When TiFeRu2 in Fm-3m is calculated with r2SCAN, the total magnetic moment per atom is 1.03 Bohr magnetons per atom.

When γ-TiCu (+3% shear strain between [100] and [001]) is calculated with PET-OMAD-S (machine-learned potential), the total energy per atom referenced to zero strain is 3.676 meV per atom and the shear component of the stress tensor is 2.836 GPa.

We ran r2SCAN+rVV10 on a film of I4₁/a CaMoO₄(001) on C2/c BiVO₄(010) and found that its work of separation W_sep is 1.32 J/m2, its smallest cross-interface atomic separation is 2.46 Å and its interface dipole is -0.591 eV.

When hexagonal Yb₃Ni₁₃B₂ in No. 191 is calculated with r2SCAN, the ΔE_f is -0.32 eV per atom.

We ran r2SCAN on the (10-10) surface of U5Ge4 in P63/mcm (remark: on (10−10), next to U) and found that its kinetic barrier to dissociation of surface-bound CH₄ with the r2SCAN meta-GGA is 0.85 eV, its energy barrier for dissociating gaseous CH₄ on the surface (r²SCAN) is 0.67 eV, its dissociative chemisorption energy of CH₄ with fragments on neighbouring sites at the r²SCAN level is -0.07 eV and its transition-state energy E_TS for dissociative adsorption of CH₄ (r²SCAN) is 0.67 eV.

When CaY2 in P-3m1 is calculated with r2SCAN, the hyperbolic bandwidth is 0.00 eV and the interband ε_2 averaged over 800–2500 nm is 31.

When Cd(OH)F in P212121 is calculated with r2SCAN shifted to the HSE06 gap, the n (E ∥ a, λ = 589 nm) is 1.66, the real part of the refractive index for E ∥ b at 589 nm is 1.68 and the refractive index n_c at 589 nm is 1.69.

We ran r2SCAN with HSE06 band edges on a P atom occupying a N lattice site in tetragonal BeCN₂ in No. 122 (remark: further charges may be stable) and found that its zero-phonon line for hole capture in charge state -2 is 3.68 eV, its lattice relaxation energy for hole capture by the -2 charge state is 0.70 eV, its avg. phonon energy (h⁺ capture at q = -2) is 96 meV and its luminescence peak if a centre of charge -2 captures a hole radiatively is 2.99 eV.

We ran r2SCAN on orthorhombic Ca₂Mg₃Zn₄ in No. 64 and found that its ρλ along the worst axis is 19.7 ×10⁻¹⁶ Ω m².

When monoclinic Sr₂ScZrAs₄ in No. 10 is calculated with r2SCAN+rVV10, the volume is 24.9 Å³/atom.

When CaFeO2 in C2/m is calculated with PBEsol, the density of states within about 0.4 eV of the Fermi energy is 0.439 states/eV per atom, the spin polarization near E_F is -55.05 %, the highest zone-center phonon frequency of the computed cell is 622.0 cm^-1 and the largest on-site spin moment is 2.402 μ_B.

When P63/mmc LaSeF(10-10) on Pnma CaH2(001) is calculated with r2SCAN+rVV10 with HSE06 band edges, the valence band offset E_v(LaSeF) − E_v(CaH₂) is -0.04 eV and the conduction band offset E_c(LaSeF) − E_c(CaH₂) is -1.73 eV.

When alpha-quartz-type GaAsO₄ in No. 152 is calculated with r2SCAN, the Ga 4s electron count per atom (filled states) is 0.5, the Ga 4s-band center vs. VBM (occupied states) is -6.04 eV, the Ga 4p electron count per atom (filled states) is 0.8, the Ga 4p-band center vs. VBM (occupied states) is -3.43 eV, the As 4s electron count per atom (filled states) is 0.5 and the As 4s-band center vs. VBM (occupied states) is -8.17 eV.

When trigonal CaIr₂O₆ in No. 162 is calculated with r2SCAN, the antiferromagnetic ordering temperature is 143 K and the mean-field critical temperature is 451 K.

When positive charge carriers (holes) in α-NbO(PO₄) is calculated with HSE06 with spin–orbit coupling, the Seebeck coefficient at 900 K and a carrier concentration of 1e+18 cm⁻³ is 857 μV/K, the Seebeck coefficient at 900 K and a carrier concentration of 1e+19 cm⁻³ is 658 μV/K, the Seebeck coefficient at 900 K and a carrier concentration of 1e+20 cm⁻³ is 460 μV/K and the Seebeck coefficient at 900 K and a carrier concentration of 1e+21 cm⁻³ is 263 μV/K.

We ran r2SCAN on monoclinic LaPd₂Zn₂ in No. 12 and found that its hyperbolic bandwidth is 0.00 eV and its interband ε_2 averaged over 800–2500 nm is 37.

We ran r2SCAN on Ca3IrSn3 in C2/m and found that its single-crystal elastic constant C11 is 95.0 GPa, its single-crystal elastic constant C12 is 30.8 GPa, its single-crystal elastic constant C13 is 33.6 GPa, its single-crystal elastic constant C22 is 93.4 GPa, its single-crystal elastic constant C23 is 41.5 GPa and its single-crystal elastic constant C33 is 93.8 GPa.

When a Sb atom occupying a Sn lattice site in tetragonal Cu₂HgSnTe₄ in No. 121 (in the growth that favours it most) is calculated with r2SCAN+rVV10 with HSE06 band edges, the energy of defect formation with the Fermi level at the gap centre is 0.64 eV.

We ran HSE06 on the (10-1) surface of C8H11NO7 in P-1 (ending in H over H2O, from the bulk band edges) and found that its E_vac − E_VBM is 5.76 eV.

We ran r2SCAN on NbPd9Cu2 in P4/mmm (remark: metallic, and in good metals electrons carry most of the heat) and found that its Pugh ratio (K/G) is 3.01, its P-wave velocity V_P is 4.87 km s⁻¹, its transverse wave speed c_T is 2.34 km s⁻¹, its mean sound velocity v_m is 2.63 km s⁻¹, its θ_Debye is 320 K and its amorphous limit of the lattice thermal conductivity is 0.89 W m⁻¹ K⁻¹.

When C9H8ClNO3 in P-1 is calculated with r2SCAN with spin–orbit coupling, the hole-band spin splitting is 0.00 meV, the spin-splitting parameter α of the valence band is 0.00 eV Å, the magnitude of the conduction-band spin splitting is 0.00 meV and the SOC-induced spin-splitting parameter α (conduction band) is 0.00 eV Å.

We ran r2SCAN shifted to the HSE06 gap on monoclinic Cs₂HgOsF₆ in No. 12 and found that its refractive index at 589 nm at 46° to the c axis is 1.63, its 589 nm refractive index along an indicatrix axis inclined at 16° to a is 1.64 and its real part of the refractive index for E ∥ b at 589 nm is 1.65.

When orthorhombic VWNiIr in No. 47 is calculated with r2SCAN, the L* value is 84, the a* coordinate in CIELAB color space is -1, the CIE b* is 2 and the chroma (C*_ab) is 2.

When tetragonal Tl₂HgSnTe₄ in No. 121 is calculated with r2SCAN+rVV10, the energy above the convex hull is 0.0 meV per atom, the cohesion energy is 2.66 eV per atom, the theoretical density is 7.90 g/cm³ and the DFT+SOC formation energy is -0.262 eV per atom.

We ran r2SCAN on monoclinic Ba₄SrAg in No. 11 (remark: elastically unstable) and found that its theoretical density is 3.74 g/cm³.

When hexagonal ordered Sr₀.₅Ca₀.₅S in No. 194 is calculated with HSE06, the calculated energy band gap is 3.18 eV.

We ran r2SCAN on Zr2NiIn5 in P42/mnm and found that its single-crystal elastic constant C11 is 151 GPa, its single-crystal elastic constant C12 is 53.6 GPa, its single-crystal elastic constant C13 is 65.0 GPa, its single-crystal elastic constant C33 is 149 GPa, its single-crystal elastic constant C44 is 62.3 GPa and its single-crystal elastic constant C66 is 41.7 GPa.

When orthorhombic ZrRhIrPt in No. 47 is calculated with r2SCAN, the single-crystal elastic constant C11 is 397 GPa, the single-crystal elastic constant C12 is 191 GPa, the single-crystal elastic constant C13 is 181 GPa, the single-crystal elastic constant C22 is 406 GPa, the single-crystal elastic constant C23 is 174 GPa and the single-crystal elastic constant C33 is 409 GPa.

We ran r2SCAN on cubic EuRu₄P₁₂ in No. 204 and found that its europium electric field gradient (V_zz) is 0.00 ×10²¹ V/m², its ruthenium electric field gradient (V_zz) is 8.66 ×10²¹ V/m², its asymmetry parameter of the electric field gradient at Ru is 0.00, its Ru NQCC (absolute value) is 96.3 MHz, its highest Ru NQR frequency is 28.9 MHz and its phosphorus electric field gradient (V_zz) is -5.05 ×10²¹ V/m².

We ran r2SCAN with spin–orbit coupling on free carriers (electrons) in rhombohedral Te₂Se in No. 160 (remark: The undoped crystal's own electrons and holes change the coefficient by 10 μV/K or more up to 10¹⁹ per cm³ at 600 K and up to 10²⁰ at 900 K, and the second set's often at heavier doping and lower temperature too. Those values hang on the gap, and on giving electrons and holes the same relaxation time. r2SCAN usually makes a gap too narrow. HSE06 gives these bands a gap of 0.41 eV) and found that its Seebeck coefficient at 600 K and a carrier concentration of 1e+18 cm⁻³ is -109 μV/K, its Seebeck coefficient at 600 K and a carrier concentration of 1e+19 cm⁻³ is -269 μV/K, its Seebeck coefficient at 600 K and a carrier concentration of 1e+20 cm⁻³ is -173 μV/K and its Seebeck coefficient at 600 K and a carrier concentration of 1e+21 cm⁻³ is -51 μV/K.

We ran r2SCAN+rVV10 on a film of Cmcm LaRh(010) on Pmn2₁ AgCu₂PS₄(010) (remark: this method failed a lab check: work of separation) and found that its work of separation W_sep is 1.98 J/m2.

We ran r2SCAN on monoclinic Sc₂Pd₂Al₃ in No. 12 and found that its density of states at the Fermi energy is 0.60 per eV per atom.